rhombohedral Ge4As2Te7(0001)/rhombohedral BaTiF6(11-20) was studied in r2SCAN+rVV10, where its W_sep equals 0.20 J m-2 and its d_min (film–substrate) equals 3.11 Å.
Within r2SCAN+rVV10, NaTlTe2 (P-6m2, no. 187) is found to have a real dielectric function ε_1(633 nm) of 0.57 and an imaginary part of the dielectric function at 633 nm of 6.0.
Within HSE06 + SOC, holes in SrAg2SiSe2S2 (C2, no. 5) is found to have a thermopower S with 1e+18 carriers/cm³ at 900 K of 521 uV/K, a thermopower S with 1e+19 carriers/cm³ at 900 K of 325 uV/K and a thermopower S with 1e+20 carriers/cm³ at 900 K of 147 uV/K.
MgZnTl2F6 (Fm-3m, no. 225) was studied in mBJ, where its effective mass of electrons equals 0.52 mₑ.
Within PET-OMat-S (machine-learned potential), Al8N2P4SbAs (Amm2, no. 38) (uniaxial strain ∥ [001]: -1.5%) is found to have a cell volume per atom of 18.7 Å³/atom.
Gallium-site silicon in RuGa3 (P42/mnm, no. 136) (8j site at (0.35, 0.35, 0.27)) was studied in DFT-HSE06 (remark: further charges may be stable), where its donor level (+/0) above E_v equals 0.80 eV and its donor level (+/0) below E_c equals 0.00 eV.
CsVOF3 (Pbam, no. 55) was studied in r2SCAN+U, where its elastic stiffness C44 equals 16.4 GPa, its elastic stiffness C55 equals 16.0 GPa and its elastic stiffness C66 equals 13.2 GPa.
Bismuth-site lead in La4Bi2S9 (Pnma, no. 62) (4c position, (x, y, z) = (0.43, 0.25, 0.44)) was studied in DFT-HSE06, where its transition level (+/-) above E_v equals 0.37 eV and its transition level (+/-) below E_c equals 1.33 eV.